{"compound": "Al3InP2Sb2", "space_group": "Cm", "method": "DFT-PBE", "unit cell volume [Å³]": 424.6, "number of formula units Z": 2, "volume per atom [Å³]": 26.54}